## HfTaW2Si2 in Fmm2
PET-OMat-S (machine-learned potential) results
conventional cell volume: 379.2 Å³
number of formula units Z: 4

## Ga3AlAs4 in P3m1
DFT-LDA results
unit cell volume: 178.7 Å³
number of formula units Z: 1

## CdGe2 in R-3m
DFT-LDA results
volume of the unit cell (hexagonal axes): 192.5 Å³
number of formula units Z: 3
volume per atom: 21.39 Å³

## Y3AsO6 in R-3
vdW-DF2 results
unit-cell volume (hexagonal axes, Z = 6): 919.5 Å³

## Sc2CI2 in R-3m
r²SCAN+rVV10 results
cell volume (hexagonal axes, Z = 3): 347.1 Å³

## Ti6O in P-31m
CHGNet 0.3.0 (machine-learned potential) results
volume of the unit cell (7 atoms): 108.7 Å³

## Sr2Au4ZnAgAl4 in C2/m
PET-OMat-S (machine-learned potential) results
volume of the conventional unit cell (Z = 2): 513.6 Å³
volume per atom: 21.40 Å³

## BaCdLa2O5 in Immm
r2SCAN meta-GGA results
unit cell volume: 306.8 Å³
number of formula units Z: 2

## LiTlI2 in Cmcm
DFT-LDA results
cell volume V (Z = 4): 528.9 Å³

## ordered Hf0.8Ti0.2Zn in P4/mmm
HSE06 hybrid DFT results
cell volume V: 174.6 Å³
number of atoms in the cell: 10

## CrTi2ZrN4 in R3m
DFT (PBEsol) results
unit-cell volume (hexagonal axes): 232.2 Å³
number of formula units Z: 3
volume per atom: 9.677 Å³

## Mg2Pt13Ag5 in C2/m
r2SCAN meta-GGA results
volume of the unit cell: 626.8 Å³
number of atoms in the cell: 40
volume per atom: 15.67 Å³